1. hexagonal Cu₃ScO₃ in P6₃/mcm, hexagonal: r²SCAN volume 12 Å³/atom
2. orthorhombic Ti₃Mo₂Ir in Cmmm, orthorhombic: r²SCAN volume 15 Å³/atom
3. Sc5SbTe4 in R-3m: r²SCAN+rVV10 volume 25 Å³/atom
4. rhombohedral magnesium nitride in R3̄, rhombohedral: r²SCAN volume 14 Å³/atom